First-principles data

| crystal | space group | functional | heat of formation [eV atom⁻¹] |
|---|---|---|---|
| Ge2As2O7 | No. 2 | r2SCAN | -1.49 |